Simulation summary

- BeBaPH (space group #156): r²SCAN r2SCAN Eg w/o SOC 1.74 eV
- C3H5N4NaO6 (space group #14): r²SCAN r2SCAN Eg w/o SOC 3.68 eV
- γ-In2Se3 (space group #169): r²SCAN r2SCAN Eg w/o SOC 1.55 eV [lab value: band gap = 1.81 eV (γ)]
- K2Ca3F8 (space group C2/m): r²SCAN r2SCAN Eg w/o SOC 7.21 eV
- ZnK3B5O10 (space group #14): r²SCAN r2SCAN Eg w/o SOC 4.86 eV
- C11H12N2O4S (space group P-1): r²SCAN r2SCAN Eg w/o SOC 2.91 eV
- PdAs2O6 (space group #53): r²SCAN r2SCAN Eg w/o SOC 2.10 eV
- AgCe2Li3Se6 (space group #12): r²SCAN r2SCAN Eg w/o SOC 0.67 eV